Within r2SCAN + spin-orbit coupling, electrons in RhSn (P213) (remark: The undoped crystal's own electrons and holes change the coefficient by 10 μV/K or more up to 10²¹ per cm³ at 300 K, up to 10²¹ at 600 K and up to 10²¹ at 900 K, and the second set's often at heavier doping and lower temperature too. Those values, of which some even have their sign reversed, hang on the overlap, and on giving electrons and holes the same relaxation time. HSE06 gives these bands no gap) is found to have a S (600 K, doping 1e+18 cm⁻³) of 39 uV/K, a S (600 K, doping 1e+19 cm⁻³) of 39 uV/K, a S (600 K, doping 1e+20 cm⁻³) of 37 uV/K and a S (600 K, doping 1e+21 cm⁻³) of -9 uV/K.

Ni2Rh4GaAl (P4/mmm, No. 123) was studied in r2SCAN + spin-orbit coupling, where its spin magnetization equals 0.47 T.

Sb6Se4Te5 (P-1) was studied in r2SCAN+rVV10+SOC, where its calculated energy gap between occupied and unoccupied states equals 0.000 eV.

W3O8 (Pbam, No. 55) was studied in r2SCAN+U, where its logarithmic volume derivative of the magnetic moment equals 1.34 and its bulk modulus equals 183 GPa.

RuO2F (Pnna) was studied in r2SCAN, where its mean vibrational wavenumber of the Ru sublattice equals 250 cm-1, its mean vibrational wavenumber of the O sublattice equals 456 cm-1 and its mean vibrational wavenumber of the F sublattice equals 303 cm-1.

1T-hafnium disulfide (P-3m1, No. 164) (at 4 GPa) was studied in HSE06+D3(BJ), where its calculated band-gap energy equals 1.36 eV. Experiment gives HfS2 (P-3m1) a band gap of 1.96 eV (n-type).

Eu2CdTl (Fm-3m) was studied in r2SCAN, where its density of states at the Fermi level equals 0.73 per eV per atom.

Cs3Y2PaSe6 (C2/m, No. 12) was studied in r2SCAN+rVV10, where its main component V_zz of the EFG tensor at Y equals 1.14 ×10²¹ V/m² and its (V_xx − V_yy)/V_zz at the Y site equals 0.02.

NaRhF5 (C2/c, No. 15) was studied in r2SCAN shifted to the HSE06 gap, where its refractive index along the c axis at 589 nm equals 1.70, its refractive index n along [010] at λ = 589 nm equals 1.72 and its refractive index along a* (λ = 589 nm) equals 1.76.

Within revTPSS, C8H18N2Te4 (C2/m, No. 12) is found to have a hole effective mass (harmonic mean over directions) of 1.089 m_e.

Cs2TaCl4F2 (C2/m, No. 12) was studied in HSE06, where its calculated lowest direct bandgap equals 2.47 eV.

CoSc2TiO6 (R3, No. 146) was studied in r2SCAN+U, where its 298 K rms displacement ⟨u_c²⟩^(1/2) of oxygen atoms equals 0.078 angstrom and its rms thermal displacement of O atoms normal to the c axis at 298 K equals 0.072 angstrom.